Computed values

Formula	Space group	Method	Cell volume V [Å³]	Number of formula units Z	Volume per atom [Å³]
Be1 Cd4 S2 Se3	Imm2	PET-OMat-S (machine-learned potential)	510.7	2	25.53